DFT results

crystal	symmetry	method	formation enthalpy [eV/atom]	lab value
NaO3Pb2Rb	R32, rhombohedral	HSE06	-1.2	-
PtSnTe	Pca21, orthorhombic	r²SCAN+rVV10	-0.6	-
half-Heusler LiCdP	F-43m	PBEsol	-0.5	-
Mg2P2Zn	P2/m, monoclinic	r2SCAN	-0.6	-
monoclinic argentic oxide	-	PBE	-0.1	formation enthalpy = -24.3 kJ/mol for Ag2O2 (single crystal, 298 K)
dithallium oxide (Tl2O)	R-3m, rhombohedral	r2SCAN	-0.7	formation enthalpy = -178.7 kJ/mol (298 K)
ordered Cd0.25Hg0.75S	Cm, monoclinic	PET-OMAD-S (machine-learned potential)	-0.3	-
Sr2HfSnO6	Fm-3m	PBEsol	-2.9	-
LaSmAl	Pnma	r2SCAN	-0.3	-
copper difluoride (CuF2)	P21/c, monoclinic	r2SCAN	-1.8	CuF2 (distorted rutile): formation enthalpy = -543 kJ/mol
LiO6PS	P1, triclinic	r2SCAN	-1.8	-
BeK4P2	R-3m, rhombohedral	HSE06	-0.4	-